First-principles data

Formula & Symmetry & Method & Result \\
\hline
VMnRbO$_{4}$ & P6$_{3}$, #173 & r2SCAN+U & cell volume V (14 atoms) 252.1 Å³; volume per atom 18.01 Å³ \\
Ga$_{2}$Co$_{2}$Ca & I4/mmm, #139 & r²SCAN & cell volume V 163.9 Å³; number of atoms in the cell 10; volume per atom 16.39 Å³ \\
CoAg$_{6}$F$_{12}$ & P$\bar{1}$, #2 & r2SCAN+U & cell volume V 272.3 Å³; number of atoms in the cell 19 \\
Mg3Pd4Hg2 & P-3m1 & PET-MAD-S 1.6 (machine-learned potential) & cell volume V (Z = 1) 151.4 Å³ \\
Mo$_{2}$WO$_{7}$ & P2$_{1}$/c, #14 & r2SCAN+rVV10 & cell volume V 450.0 Å³; number of atoms in the cell 40 \\
Pb$_{3}$In$_{4}$GeTe$_{4}$ & Pm, #6 & rVV10 & cell volume V 454.8 Å³; number of atoms in the cell 12 \\
NiRu$_{2}$Hf$_{3}$ & P4/mmm, #123 & r²SCAN & cell volume V (6 atoms) 99.10 Å³ \\
Ag$_{2}$BaSb$_{2}$ & P4/nmm, #129 & r²SCAN & cell volume V (10 atoms) 273.0 Å³ \\
La$_{2}$CaN$_{2}$ & Immm, #71 & r²SCAN & cell volume V (10 atoms) 220.1 Å³ \\
Co$_{3}$MoGe$_{4}$ & R3, #146 & r²SCAN & cell volume V (hexagonal axes, 24 atoms) 319.7 Å³ \\
AlZnNi$_{4}$Hf$_{2}$ & P$\bar{3}$m1, #164 & HSE06 & cell volume V (Z = 1) 113.8 Å³ \\
wurtzite InAs & - & HSE06 & cell volume V 113.7 Å³; number of atoms in the cell 4; volume per atom 28.41 Å³ \\
Ni$_{2}$Ru$_{3}$Si$_{10}$ & Immm, #71 & GGA-PBE & cell volume V (30 atoms) 432.3 Å³ \\
Y$_{2}$SiSe & P4/mmm, #123 & r2SCAN+SOC & cell volume V 97.96 Å³; number of atoms in the cell 4; volume per atom 24.49 Å³ \\
SrAs3 & C2/m & MACE-MPA-0 (machine-learned potential) & cell volume V (16 atoms) 420.6 Å³ \\
AgNaSn2I6 & R3 & HSE06 & cell volume V (hexagonal axes) 1215 Å³; number of atoms in the cell 30 \\